{"compound": "Pt3V", "space_group": "Pm-3m, no. 221", "method": "GGA-PBEsol", "net moment [μB/formula unit]": 1.28}
{"compound": "Ir2GaBa5O11", "space_group": "Pnma, no. 62", "method": "r2SCAN meta-GGA", "magnetic moment per formula unit [μB]": 0.00}
{"compound": "Ag2NaSb", "space_group": "Cmcm, no. 63", "method": "r2SCAN meta-GGA", "magnetic moment per formula unit [μB]": 0.00}
{"compound": "SnCu2KF8", "space_group": "P-1, no. 2", "method": "r2SCAN meta-GGA", "magnetic moment [μB/formula unit]": 1.00}
{"compound": "Heusler AlHfRu2", "method": "r2SCAN meta-GGA", "net magnetic moment [μB/formula unit]": 0.00}
{"compound": "cubic bismuth ferrite", "method": "r2SCAN meta-GGA", "remark": "another spin order may be lower", "net magnetic moment [μB/formula unit]": 4.04}
{"compound": "manganese antimonate", "space_group": "P-31m, no. 162", "method": "N12", "remark": "other calculations of this phase find no net moment", "total spin moment [μB per formula unit]": 5.00}
{"compound": "Li10Zn2O7", "space_group": "P-1", "method": "r2SCAN meta-GGA", "total magnetic moment per formula unit [μB]": 0.00}